## PuRh2 [Fd-3m], (110) surface, ending in half a plane of PuRh over Rh, PuRh, Rh, PuRh, Rh, PuRh and Rh
DFT-r2SCAN results
moment within spheres of topmost atoms (Pu): 4.38 μB

## Ba₆NSe₂I₃ [C2/m, #12]
r2SCAN+rVV10 results
resistivity times mean free path along worst axis: 57.0 ×10⁻¹⁶ Ω m²

## Mn₃Pd₂Pt₃ [Cmmm, #65]
DFT-r2SCAN results
volume: 14.8 Å³/atom

## C15 TaCo₂ [Fd3̄m, #227]
HLE17 results
theoretical band gap: 0.00 eV

## magnesium fluoride [Pbcn, #60]
DFT-r2SCAN results
band edge's slope at 300 K (valence edge at a fixed lattice): 0.94 meV/K
band edge's zero point shift (valence edge at a fixed lattice): 685 meV
band edge's shift at 300 K (valence edge at a fixed lattice): 824 meV

## half-Heusler ScNiSb [F-43m]
DFT-r2SCAN results
energy above hull: 0.0 meV/atom
cohesive energy: 4.73 eV/atom
density: 6.67 g/cm³
formation energy with spin-orbit coupling: -0.983 eV/atom

## Sr6Sn2O [P21/c]
DFT-r2SCAN results
electron mass (at 2° from the normal to the ab plane): 0.21 m_e
electron mass (at 2° from a): 0.25 m_e
electron mass (along b): 0.29 m_e

## GeSSe [Pmm2, #25], ultrathin sheet, layer count 1
MS1 results
remark: doubtful
surface ionization energy: 4.74 eV